Simulation summary

Sc3BC3 (P4/mmm)
functional: r2SCAN
C11: 288 GPa
C12: 66.8 GPa
C13: 68.1 GPa
C33: 316 GPa
C44: -1.0 GPa
C66: 114 GPa